Calculated properties

| crystal | symmetry | functional | result |
|---|---|---|---|
| TaVC | No. 156 | r²SCAN | bulk modulus B0 250 GPa |
| 1T-hafnium ditelluride | - | HSE | theoretical electronic band gap Eg with SOC included 0.00 eV |